Simulation summary

[DFT (r2SCAN)] AlCd₄ [No. 71]: volume of the conventional unit cell (Z = 2) = 208.6 Å³